{"compound": "Pd2Sr3", "space_group": "No. 148", "method": "r2SCAN", "distance to the convex hull [meV/atom]": 0.0, "E_coh [eV per atom]": 3.25, "Fermi-level density of states [per eV per atom]": 0.39, "bare electronic specific heat coefficient γ [mJ/(mol K²)]": 4.55, "mass density [g/cm3]": 5.08}
{"compound": "FeMgSc2", "space_group": "No. 139", "system": "double counting: fixed, bands: r2scan, kelvin: 600", "method": "r2SCAN+DMFT at 600 K with a fixed double counting", "magnetic-ion PDOS normalized to the total DOS at the poorer DMFT gap edge (0 when the gap is absent or determined by a wide band) [%]": 0.00, "electronic heat capacity coefficient by DMFT [mJ/(mol K²)]": 11.2}
{"compound": "BiLa2", "space_group": "No. 139", "method": "r2SCAN+rVV10", "CV at 50 K [J/(mol K)]": 47.4, "CV at 100 K [J/(mol K)]": 66.0, "CV at 200 K [J/(mol K)]": 72.6, "CV at 298 K [J/(mol K)]": 73.8, "CV at 600 K [J/(mol K)]": 74.7, "CV at 1000 K [J/(mol K)]": 74.7}
{"compound": "BaPd3Sb2", "space_group": "No. 12", "method": "r2SCAN", "distance to the convex hull [meV/atom]": 48, "E_coh [eV per atom]": 3.97, "Fermi-level density of states [per eV per atom]": 0.44, "bare electronic specific heat coefficient γ [mJ/(mol K²)]": 6.24, "mass density [g/cm3]": 8.22, "ΔEf with SOC [eV per atom]": -0.724}